DFT results

trigonal PbHg5SeTe5 in No. 156 by MACE-MPA-0 (machine-learned potential) -> unit cell volume (Z = 1) 454.9 Å³
hexagonal V7Fe6B8 in No. 175 by r2SCAN -> unit cell volume 194.5 Å³, number of formula units Z 1
monoclinic BaSr2NiO4 in No. 15 by r²SCAN+rVV10 -> conventional cell volume 519.1 Å³, number of formula units Z 4
Sc3NiCu2 in Cmmm by PET-OMat-S (machine-learned potential) -> conventional cell volume (12 atoms) 200.4 Å³, volume per atom 16.70 Å³
tetragonal BaCa14La in No. 123 by r2SCAN -> unit cell volume (16 atoms) 709.3 Å³
trigonal Bi2Al5Se8Br5 in No. 156 by r²SCAN+D4 -> cell volume V 569.2 Å³, number of atoms in the cell 20
K4Na2AsSb in P-6m2 by PBEsol -> volume of the conventional unit cell 274.2 Å³, number of formula units Z 1, volume per atom 34.28 Å³
trigonal Sc3In3Ga2BAl3N12 in No. 143 by PET-OMat-S (machine-learned potential) -> conventional cell volume (24 atoms) 301.4 Å³
Li4CrH4O in I4/m by r2SCAN -> volume of the unit cell (20 atoms) 157.2 Å³
hexagonal RbC8 in No. 191 by PBE+D3 -> unit cell volume 123.3 Å³, number of formula units Z 1
monoclinic Li3Co3CrO8 in No. 12 by r²SCAN+U -> unit cell volume (30 atoms) 259.5 Å³
monoclinic PbCd2ZnSe4 in No. 8 by HSE06 -> conventional cell volume 466.8 Å³, number of atoms in the cell 16, volume per atom 29.17 Å³
hexagonal SbBN2 in No. 187 by rVV10 -> unit cell volume (4 atoms) 50.11 Å³
cubic Ti in No. 225 by PBEsol -> cell volume V (4 atoms) 66.55 Å³, volume per atom 16.64 Å³
Ba4AuSe3 in Pmmm by r²SCAN+rVV10 -> volume of the conventional unit cell 289.4 Å³, number of formula units Z 1
trigonal Y3InAg2 in No. 164 by LDA -> conventional cell volume 137.4 Å³, number of atoms in the cell 6
Fe2PtPd in I4/mmm by EAM (force field) -> unit cell volume (8 atoms) 103.9 Å³
triclinic K2Ca2IBr5 in No. 1 by PBEsol -> unit cell volume 365.5 Å³, number of atoms in the cell 10
tetragonal Ga5Ge2 in No. 123 by r2SCAN -> conventional cell volume (7 atoms) 131.7 Å³
LiP in P21/c by r2SCAN -> unit cell volume 250.6 Å³, number of formula units Z 8
orthorhombic Ba6ZrSe5S3 in No. 42 by r2SCAN -> cell volume V 2140 Å³, number of formula units Z 4
rhombohedral RbScS2 in No. 166 by PBEsol -> unit cell volume (hexagonal axes) 281.9 Å³, number of atoms in the cell 12
Mg3AlB8 in P6/mmm by LDA -> unit cell volume (12 atoms) 106.8 Å³
orthorhombic Cs2PbZnBr6 in No. 25 by LDA -> cell volume 336.4 Å³, number of formula units Z 1